pyrochlore In<sub>2</sub>Pt<sub>2</sub>O<sub>7</sub>, calculated at 600 K by r2SCAN → third- to second-order force ratio F<sub>3</sub>/F<sub>2</sub> in percent at classical thermal displacements 16, percent of heat-carrying phonon scattering due to four-phonon processes 11, percent of lattice heat conduction due to interband phonon tunneling 7
Ag<sub>2</sub>B<sub>2</sub>SeS<sub>3</sub> (C2), calculated at 600 K by r2SCAN → third- to second-order force ratio F<sub>3</sub>/F<sub>2</sub> in percent at classical thermal displacements 24, percent of heat-carrying phonon scattering due to four-phonon processes 32, percent of lattice heat conduction due to interband phonon tunneling 37
scandium dioxide (ScO<sub>2</sub>) (C2/m), calculated at 600 K by r2SCAN → third- to second-order force ratio F<sub>3</sub>/F<sub>2</sub> in percent at classical thermal displacements 23, percent of heat-carrying phonon scattering due to four-phonon processes 8, percent of lattice heat conduction due to interband phonon tunneling 4
In<sub>2</sub>MnNiO<sub>6</sub> (P2<sub>1</sub>/c), calculated at 300 K by r2SCAN+U → third- to second-order force ratio F<sub>3</sub>/F<sub>2</sub> in percent at classical thermal displacements 14, percent of heat-carrying phonon scattering due to four-phonon processes 13, percent of lattice heat conduction due to interband phonon tunneling 16
SrBa<sub>2</sub>Te<sub>3</sub> (P-3m1), calculated at 300 K by r2SCAN+rVV10 → third- to second-order force ratio F<sub>3</sub>/F<sub>2</sub> in percent at classical thermal displacements 20, percent of heat-carrying phonon scattering due to four-phonon processes 16, percent of lattice heat conduction due to interband phonon tunneling 2
CrInZnS<sub>4</sub> (Imma), calculated at 300 K by r2SCAN → third- to second-order force ratio F<sub>3</sub>/F<sub>2</sub> in percent at classical thermal displacements 18, percent of heat-carrying phonon scattering due to four-phonon processes 6, percent of lattice heat conduction due to interband phonon tunneling 3
InGdBa<sub>2</sub>Se<sub>5</sub> (Cmc2<sub>1</sub>), calculated at 600 K by r2SCAN+rVV10 → third- to second-order force ratio F<sub>3</sub>/F<sub>2</sub> in percent at classical thermal displacements 28, percent of heat-carrying phonon scattering due to four-phonon processes 12, percent of lattice heat conduction due to interband phonon tunneling 17
trechmannite AgAsS<sub>2</sub>, calculated at 300 K by r2SCAN → third- to second-order force ratio F<sub>3</sub>/F<sub>2</sub> in percent at classical thermal displacements 21, percent of heat-carrying phonon scattering due to four-phonon processes 15, percent of lattice heat conduction due to interband phonon tunneling 24